MACE-MPA-0 (machine-learned potential) run on NaLi3S4 (space group C222) finished: volume of the conventional unit cell = 368.0 Å³, number of formula units Z = 2, volume per atom = 23.00 Å³